Calculated properties

r2SCAN run on Ag3Ga2Al4 [P-1] finished: N_4d(EF) of Ag in states/(eV·Ag atom) = 0.067, N_4s(EF) of Ga in states/(eV·Ga atom) = 0.11, N_4p(EF) of Ga in states/(eV·Ga atom) = 0.26, N_3p(EF) of Al in states/(eV·Al atom) = 0.25
r2SCAN run on Ta5Nb2Ni6 [R-3m, No. 166] finished: N_5d(EF) of Ta in states/(eV·Ta atom) = 0.90, N_4d(EF) of Nb in states/(eV·Nb atom) = 1.42, N_3d(EF) of Ni in states/(eV·Ni atom) = 0.81
r2SCAN run on FeNi2Pd6 [P-3, No. 147] finished: N_3d(EF) of Fe in states/(eV·Fe atom) = 0.49, N_3d(EF) of Ni in states/(eV·Ni atom) = 1.17, N_4d(EF) of Pd in states/(eV·Pd atom) = 0.38
r2SCAN run on CrPd5As [P4/mmm, No. 123] finished: N_3d(EF) of Cr in states/(eV·Cr atom) = 1.33, N_4d(EF) of Pd in states/(eV·Pd atom) = 0.29, N_4s(EF) of As in states/(eV·As atom) = 0.084, N_4p(EF) of As in states/(eV·As atom) = 0.30
r2SCAN run on SrIrPtAl5 [Imm2, No. 44] finished: N_4d(EF) of Sr in states/(eV·Sr atom) = 0.34, N_5d(EF) of Ir in states/(eV·Ir atom) = 0.45, N_5d(EF) of Pt in states/(eV·Pt atom) = 0.19, N_3p(EF) of Al in states/(eV·Al atom) = 0.34
r2SCAN run on γ-TiCu finished: N_3d(EF) of Ti in states/(eV·Ti atom) = 0.74, N_3d(EF) of Cu in states/(eV·Cu atom) = 0.057
r2SCAN run on C40 TaGe2 finished: N_5d(EF) of Ta in states/(eV·Ta atom) = 0.75, N_4s(EF) of Ge in states/(eV·Ge atom) = 0.037, N_4p(EF) of Ge in states/(eV·Ge atom) = 0.15
r2SCAN run on MgHf3Zr2N6 [C2/m, No. 12] finished: N_5d(EF) of Hf in states/(eV·Hf atom) = 0.23, N_4d(EF) of Zr in states/(eV·Zr atom) = 0.51, N_2p(EF) of N in states/(eV·N atom) = 0.065